DFT results

At the r²SCAN+U+rVV10 level, K3Mn2Br5Cl2 [I4/mmm, No. 139] shows a formation energy of -1.68 eV per atom.
According to DFT-PBEsol, NbMoRhAl [P4mm, No. 99] has a formation energy of -0.36 eV per atom.
As measured, Mg2SiO4 (Imma) has a formation enthalpy of -2142 kJ/mol, or -3.1715 eV/atom (β, 298 K, assessed from calorimetry and phase equilibria). At the DFT-r2SCAN level, modified spinel magnesium orthosilicate shows a formation energy of -3.04 eV per atom.
According to DFT-r2SCAN, NaKF2 [R-3m] has a formation energy of -2.93 eV per atom.
At the PET-OMat-S (machine-learned potential) level, Ta2WRu4Co [C2/m, No. 12] shows a formation energy of -0.09 eV per atom.
According to DFT-r2SCAN, Fe2Ni7 [P-31m, No. 162] has a formation energy of -0.04 eV per atom.
At the DFT-PBEsol level, ScB3N4 [Amm2] shows a formation energy of -0.88 eV per atom.
At the r²SCAN+rVV10 level, Pd(O2)F2 [P-1, No. 2] shows a formation energy of -0.89 eV per atom.
At the r²SCAN+rVV10 level, FrGeH3 [Pmn2_1, No. 31] shows a formation energy of -0.19 eV per atom.
According to DFT-r2SCAN, Zn8Ga2Al [C2/m, No. 12] has a formation energy of 0.05 eV per atom.
At the DFT-r2SCAN level, a disordered solid solution of Ba2Ta7.5Nb7.5O32 [R-3, No. 148] shows a formation energy of -2.96 eV per atom.
According to DFT-r2SCAN, Mn2Rh3Sb [P-3m1, No. 164] has a formation energy of -0.51 eV per atom.